formula	space group	system	method	remark	result
Fe5Si3	P63/mcm	(0001) surface	r2SCAN meta-GGA	-	adsorption energy of O by r2SCAN -0.67 eV; adsorption energy of N by r2SCAN -0.25 eV; adsorption energy of N less that of O by r2SCAN 0.419 eV
YIrSn	No. 62	-	HSE06 hybrid DFT	doubtful: it includes the strain energy of another functional's geometry	formation energy -0.98 eV per atom
AlGe₂MoN₅	No. 36	-	r2SCAN meta-GGA	-	formation energy -0.59 eV per atom
AgAu₃Al₄O₈	No. 44	-	GGA-PBEsol	-	formation energy -2.01 eV per atom
Bi3ScS6	P21/m	no spin	r2SCAN meta-GGA	-	volume 23.6 Å³ per atom
Sr4Au5Ge3	Cm	-	r2SCAN meta-GGA	-	elastic constant (C11) 82.2 GPa; elastic constant (C12) 44.9 GPa; elastic constant (C13) 17.7 GPa; elastic constant (C22) 131 GPa; elastic constant (C23) 44.5 GPa; elastic constant (C33) 69.5 GPa
La₃MgNi₈	No. 160	-	r2SCAN meta-GGA	-	phonon energy below which half of the resistivity at 77 K lies 12 meV
CoPt2IrTe6	P-31m	-	r²SCAN+rVV10	-	formation energy -0.18 eV per atom
ZrPd₆Sb	No. 123	-	r2SCAN meta-GGA	-	absorption of a small sphere in water (400 to 700 nm) 11 μm²/μm³; absorption of a small sphere in water (700 to 1350 nm) 3.7 μm²/μm³
ordered Cd₀.₇₅Zn₀.₂₅Te	No. 121	Al atom occupying a Zn lattice site, growth conditions most conducive to defect formation	r²SCAN+rVV10 with HSE06 band edges	-	formation energy with Fermi level at valence band top (charge +1) -0.98 eV; formation energy with Fermi level at valence band top (charge 0) 0.71 eV
RhCuZn₃	No. 63	-	r2SCAN meta-GGA	-	mean Bader basin volume (Rh) 16.9 Å³; mean Bader basin volume (Cu) 12.0 Å³; mean Bader basin volume (Zn) 12.4 Å³
FeGaF₅	No. 71	-	r²SCAN+U	-	formation energy -2.73 eV per atom